Calculated properties

| formula | symmetry | theory | mean atomic volume [Å^3/atom] |
|---|---|---|---|
| CoBr2 | P-3m1 | optB88-vdW | 24 |